First-principles data

magnesium germanium nitride (I-42d), native germanium interstitial by r2SCAN with HSE06 band edges (remark: further charges may be stable) → number of unpaired electrons in the +4 charge state 0.00, number of unpaired electrons in the +3 charge state 1, number of unpaired electrons in the +2 charge state 0.00, number of unpaired electrons in the +1 charge state 1, number of unpaired electrons in the 0 charge state 0.00
barium zirconate (I4/mcm), zirconium vacancy by r2SCAN with HSE06 band edges → number of unpaired electrons in the +3 charge state 1, number of unpaired electrons in the +2 charge state 0.00, number of unpaired electrons in the +1 charge state 1, number of unpaired electrons in the 0 charge state 0.00, number of unpaired electrons in the -4 charge state 0.00
2H-SnS2 (P-3m1), Nb on Sn's site by r2SCAN+rVV10 with HSE06 band edges → number of unpaired electrons in the +1 charge state 0.00, number of unpaired electrons in the 0 charge state 1, number of unpaired electrons in the -1 charge state 0.00
orthorhombic zinc silicon nitride (Pna21), silicon vacancy by r2SCAN with HSE06 band edges (remark: further charges may be stable) → number of unpaired electrons in the -4 charge state 0.00
LiZn(CO3)(OH) (Pmn21), native oxygen interstitial by r2SCAN with HSE06 band edges → number of unpaired electrons in the +1 charge state 1, number of unpaired electrons in the 0 charge state 0.00, number of unpaired electrons in the -1 charge state 1, number of unpaired electrons in the -2 charge state 0.00
MgCdTe2 (I-42d), Li on Cd's site by r2SCAN+rVV10 with HSE06 band edges (remark: further charges may be stable) → number of unpaired electrons in the 0 charge state 1, number of unpaired electrons in the -1 charge state 0.00
Ba4Ti3O10 (Fmm2), Fe on Ti's site, site 8c at 0 0.14 0.49 by r2SCAN with HSE06 band edges → number of unpaired electrons in the +1 charge state 3, number of unpaired electrons in the 0 charge state 4, number of unpaired electrons in the -1 charge state 5, number of unpaired electrons in the -2 charge state 4
ilmenite-type ZnGeO3 (R-3), Li on Zn's site by r2SCAN with HSE06 band edges → number of unpaired electrons in the +1 charge state 0.00, number of unpaired electrons in the 0 charge state 1, number of unpaired electrons in the -1 charge state 0.00
CdInPS (R3m), indium vacancy by r2SCAN+rVV10 with HSE06 band edges (remark: further charges may be stable) → number of unpaired electrons in the +3 charge state 0.00, number of unpaired electrons in the +1 charge state 0.00, number of unpaired electrons in the -1 charge state 0.00, number of unpaired electrons in the -2 charge state 1, number of unpaired electrons in the -3 charge state 0.00
anorthite (CAS2) (P-1), aluminum antisite on the silicon site, site 2i at 0.4 0.76 0.45 by r2SCAN with HSE06 band edges → number of unpaired electrons in the 0 charge state 1, number of unpaired electrons in the -1 charge state 0.00
GaVO4 (Cmcm), Si on Ga's site by r2SCAN with HSE06 band edges (remark: further charges may be stable) → number of unpaired electrons in the +1 charge state 0.00, number of unpaired electrons in the 0 charge state 1
O12P4RbTm (P21/c), oxygen vacancy, site 4e at 0.16 0.71 0.1 by r2SCAN with HSE06 band edges → number of unpaired electrons in the +2 charge state 0.00, number of unpaired electrons in the +1 charge state 1, number of unpaired electrons in the 0 charge state 0.00, number of unpaired electrons in the -1 charge state 1, number of unpaired electrons in the -2 charge state 0.00
T-yttrium tantalate, tungsten-for-tantalum substitution by r2SCAN with HSE06 band edges → number of unpaired electrons in the +1 charge state 0.00, number of unpaired electrons in the 0 charge state 1, number of unpaired electrons in the -1 charge state 2
Ba2N3V (Cmce), molybdenum-for-vanadium substitution by r2SCAN with HSE06 band edges (remark: further charges may be stable) → number of unpaired electrons in the +1 charge state 0.00, number of unpaired electrons in the 0 charge state 1
zinc-blende ZnS (F-43m), N on S's site by r2SCAN with HSE06 band edges (remark: further charges may be stable) → number of unpaired electrons in the 0 charge state 1, number of unpaired electrons in the -1 charge state 0.00
Cs2LiScCl6 (R-3m), Cl vacancy, site 18h at 0.16 0.84 0.46 by r2SCAN+rVV10 with HSE06 band edges → number of unpaired electrons in the +1 charge state 0.00, number of unpaired electrons in the 0 charge state 1